triclinic Bi<sub>2</sub>AlSe<sub>2</sub>BrCl<sub>4</sub> [P-1] / r2SCAN+rVV10 / hole density of states mass: 1.7 m_e / effective density of valence states at 300 K: 5.5e+19 per cm³ / distance to the next valence band: 0.59 eV
monoclinic C<sub>22</sub>H<sub>26</sub>CdN<sub>4</sub>O<sub>6</sub> [C2] / r2SCAN+rVV10 / hole density of states mass: 6.7 m_e / effective density of valence states at 300 K: 4.3e+20 per cm³ / distance to the next valence band: 0.03 eV
struvite-type KMgAsO<sub>4</sub>·6H<sub>2</sub>O / r2SCAN+rVV10 / hole density of states mass: 18 m_e / effective density of valence states at 300 K: 2e+21 per cm³ / distance to the next valence band: 0.00 eV
C14H14Cl2N4Pb [P2/c] / r2SCAN+rVV10 / hole density of states mass: 6.4 m_e / effective density of valence states at 300 K: 4.1e+20 per cm³ / distance to the next valence band: 0.00 eV
monoclinic C<sub>15</sub>H<sub>10</sub>KNO<sub>5</sub> [P2<sub>1</sub>] / r2SCAN+rVV10 / hole density of states mass: 6.7 m_e / effective density of valence states at 300 K: 4.4e+20 per cm³ / distance to the next valence band: 0.01 eV
triclinic C<sub>18</sub>H<sub>26</sub>Lu<sub>2</sub>N<sub>2</sub>O<sub>20</sub> [P-1] / r2SCAN+rVV10 / hole density of states mass: 13 m_e / effective density of valence states at 300 K: 1.2e+21 per cm³ / distance to the next valence band: 0.00 eV
monoclinic CdNpBr<sub>6</sub> [C2/m] / r2SCAN+rVV10 / hole density of states mass: 7.3 m_e / effective density of valence states at 300 K: 4.9e+20 per cm³ / distance to the next valence band of its spin: 0.01 eV
PbGa2I2Br2 [C2/m] / r2SCAN+rVV10 / hole density of states mass: 1.9 m_e / effective density of valence states at 300 K: 6.6e+19 per cm³ / distance to the next valence band: 0.29 eV
monoclinic Mn<sub>2</sub>PtS<sub>6</sub> [C2/m] / r2SCAN+rVV10 / hole density of states mass: 5.2 m_e / effective density of valence states at 300 K: 3e+20 per cm³ / distance to the next valence band of its spin: 0.06 eV
monoclinic InTe [C2/m] / r2SCAN+rVV10 / hole density of states mass: 0.59 m_e / effective density of valence states at 300 K: 1.1e+19 per cm³ / distance to the next valence band: 0.73 eV
monoclinic CaC<sub>8</sub>O<sub>4</sub>F<sub>4</sub>·4H<sub>2</sub>O [P2<sub>1</sub>/m] / r2SCAN+rVV10 / hole density of states mass: 13 m_e / effective density of valence states at 300 K: 1.2e+21 per cm³ / distance to the next valence band: 0.00 eV
triclinic PbV(OH)<sub>2</sub>F<sub>3</sub> [P-1] / r2SCAN+U+rVV10 / hole density of states mass: 8.0 m_e / effective density of valence states at 300 K: 5.7e+20 per cm³ / distance to the next valence band of its spin: 0.02 eV
monoclinic NbOCl<sub>2</sub> [C2/m] / r2SCAN+rVV10 / hole density of states mass: 26 m_e / effective density of valence states at 300 K: 3.3e+21 per cm³ / distance to the next valence band: 1.71 eV
monoclinic KH<sub>2</sub>At [P2<sub>1</sub>/m] / r2SCAN+rVV10 / hole density of states mass: 3.2 m_e / effective density of valence states at 300 K: 1.5e+20 per cm³ / distance to the next valence band: 0.04 eV
orthorhombic MgScInSe<sub>3</sub> [Cmcm] / r2SCAN+rVV10 / hole density of states mass: 2.0 m_e / effective density of valence states at 300 K: 7.3e+19 per cm³ / distance to the next valence band: 0.21 eV
orthorhombic UO<sub>2</sub>(OH)<sub>2</sub> [Cmce] / r2SCAN+rVV10 / hole density of states mass: 2.4 m_e / effective density of valence states at 300 K: 9.5e+19 per cm³ / distance to the next valence band: 0.03 eV
monoclinic ordered ScI<sub>0.5</sub>Br<sub>1.5</sub> [C2/m] / r2SCAN+rVV10 / hole density of states mass: 3.4 m_e / effective density of valence states at 300 K: 1.6e+20 per cm³ / distance to the next valence band of its spin: 0.09 eV